Bi2Po2Te [R-3m] by rev-vdW-DF2 → volume of the unit cell (hexagonal axes, Z = 3) 544.4 Å³, volume per atom 36.29 Å³
bismuth scandium telluride BiScTe3 [R3m] by LDA → cell volume V (hexagonal axes) 449.0 Å³, number of atoms in the cell 15
Sr3Fe3TaSi2O14 [P321] by r2SCAN → cell volume V 308.4 Å³, number of atoms in the cell 23, volume per atom 13.41 Å³
LaLuO2Te [I4mm] by LDA → volume of the unit cell (Z = 2) 190.8 Å³